Calculated properties

Q: What does hybrid DFT (HSE06) give for PbClI (space group P4/nmm)?
A: The unit cell volume is 186.5 Å³ and the number of atoms in the cell is 6.

Task: estimate the r²SCAN+rVV10 result for WSSe (space group P-3m1).
Answer: unit cell volume (6 atoms) 118.1 Å³